1. PaSbS4 in C2/m: r2SCAN+rVV10 shifted to the HSE06 gap n(589 nm) for E ⊥ bc 2.65, refractive index along the b axis at 589 nm 3.38, index of refraction along c at a wavelength of 589 nm 3.55